PET-OMat-S (machine-learned potential) predicts that tetragonal GeSn$_{2}$N$_{4}$ (I$\bar{4}$2d, tetragonal) has a unit cell volume of 391.6 Å³ and a number of atoms in the cell of 28.
r2SCAN gives Ga4Si (I4/m) a unit cell volume (10 atoms) of 175.2 Å³ and a volume per atom of 17.52 Å³.
r2SCAN+rVV10 predicts that monoclinic C$_{19}$H$_{19}$NS (P2$_{1}$, monoclinic) has a unit cell volume (80 atoms) of 769.6 Å³ and a volume per atom of 9.620 Å³.
r2SCAN gives SrAu2Al5 (Immm) a unit cell volume of 311.8 Å³ and a number of atoms in the cell of 16.